Computed values

When a Pt-site vacancy in PtOF2 (Pca21, No. 29) is calculated with r2SCAN+rVV10 with HSE06 band edges (remark: further charges may be stable), the d_FC (hole capture, initial charge state -2) is 0.18 eV and the free-to-bound emission linewidth at 300 K (hole capture in charge state -2) is 0.25 eV.